DFT results

| formula | symmetry | functional | remark | electronic specific heat coefficient [mJ/(mol K²)] |
|---|---|---|---|---|
| Ti2O3 | Pbcn | PBEsol+DMFT | doubtful: the cells may differ in a second way, such as a distortion that only some of them made, so their differences needn't come from the stated change | 5.980 |